Simulation summary

OFR2 predicts that MnPt2 (No. 71) (remark: not the ground state) has a conventional cell volume of 87.48 Å³, a number of formula units Z of 2 and a volume per atom of 14.58 Å³.
r2SCAN meta-GGA gives Ga5Zn7 (No. 12) a conventional cell volume of 380.9 Å³ and a number of atoms in the cell of 24.
HSE06 hybrid DFT gives CaHfO7Si2 (No. 5) a volume of the unit cell of 271.7 Å³ and a number of atoms in the cell of 22.
PET-MAD-S 1.6+D3(BJ) (machine-learned potential) gives BaMg2Sb2 (No. 164) a unit cell volume of 159.1 Å³ and a number of atoms in the cell of 5.
rVV10 gives B2 CuPd a unit cell volume of 27.91 Å³, a number of atoms in the cell of 2 and a volume per atom of 13.95 Å³.
r2SCAN meta-GGA predicts that MgSe2Zn (No. 31) has a conventional cell volume of 202.3 Å³ and a number of atoms in the cell of 8.
GFN1-xTB (tight binding) gives Al4AsP3 (No. 166) a unit cell volume (hexagonal axes, 24 atoms) of 409.7 Å³ and a volume per atom of 17.07 Å³.
GGA-PBEsol predicts that CdHgSeTe (No. 26) has a unit cell volume of 250.7 Å³ and a number of formula units Z of 2.
r2SCAN meta-GGA gives BaO6SnTi2 (No. 107) a volume of the conventional unit cell (20 atoms) of 275.4 Å³.
mBEEF predicts that BaCa3Pd (No. 221) has a unit-cell volume of 201.7 Å³ and a number of atoms in the cell of 5.
GGA-PBE gives HInNi3 (No. 194) a unit cell volume of 108.2 Å³ and a number of formula units Z of 2.
r2SCAN+rVV10 gives La3Cu4Ge4 (Immm) a cell volume V of 429.9 Å³ and a number of atoms in the cell of 22.
GGA-PBEsol predicts that Br3I2NaTl4 (No. 12) has a cell volume V (Z = 2) of 721.4 Å³ and a volume per atom of 36.07 Å³.
r2SCAN meta-GGA gives PdInGa3 (P21/m) a unit cell volume of 183.1 Å³ and a number of atoms in the cell of 10.
r2SCAN+rVV10 gives nitrogen trifluoride (No. 198) a unit cell volume of 222.1 Å³ and a number of formula units Z of 4.
r2SCAN+U gives KMn8O16 (No. 2) a conventional cell volume (Z = 1) of 276.2 Å³ and a volume per atom of 11.05 Å³.